Computed values

formula & symmetry & method & remark & magnetic moment [μB/formula unit] \\
\hline
Mn$_2$Ni$_3$Ga & C2/m, no. 12 & OFR2 & - & 0.00 \\
TlRhO$_2$(OH)$_2$ & P2$_1$, no. 4 & r2SCAN+rVV10 & - & 0.00 \\
CsGdTe$_2$ & P6$_3$/mmc, no. 194 & r2SCAN+rVV10 & - & 0.00 \\
Cr$_{47}$C$_{48}$Sb & P-62m, no. 189 & DFT-r2SCAN & - & 0.00 \\
MgAg$_7$BeIn$_{23}$As$_{16}$Se$_{16}$ & P-42m, no. 111 & HSEsol & - & 0.00 \\
anti-ThCr2Si2-type Er$_2$BiO$_2$ & - & DFT-PBEsol & other calculations of this phase find no net moment & 5.67 \\
MnIr$_2$Ni$_6$ & P-1, no. 2 & r2SCAN+rVV10 & not the ground state & 8.58 \\
CuMnCl$_6$ & C2/m, no. 12 & r2SCAN+U+rVV10 & - & 2.0 \\
KSi$_2$P$_3$ & C2/c, no. 15 & r2SCAN+rVV10 & - & 0.00 \\
FeCo$_7$ & P4/mmm, no. 123 & DFT-r2SCAN & - & 15.27 \\
SmBiPo & P4/nmm, no. 129 & r2SCAN+rVV10 & 4f moments left out & 0.00 \\
MgZnBr4 & I41cd & DFT-r2SCAN & - & 0.00 \\